| crystal | symmetry | functional | result |
|---|---|---|---|
| Ag3Au3GaSb | R3m | PBEsol | unit-cell volume (hexagonal axes, 24 atoms) 435.2 Å³ |
| tetragonal Sr₂Au₃ZnGa₄ | P4̄m2, no. 115 | HSE06 | unit cell volume 214.2 Å³; number of formula units Z 1 |
| orthorhombic OsC₄O₄ | Ibam, no. 72 | r2SCAN+rVV10 | unit-cell volume (36 atoms) 538.5 Å³; volume per atom 14.96 Å³ |
| tetragonal copper(II) sulfide (CuS) | P4₂/mmc, no. 131 | PBEsol | volume of the unit cell (4 atoms) 70.41 Å³ |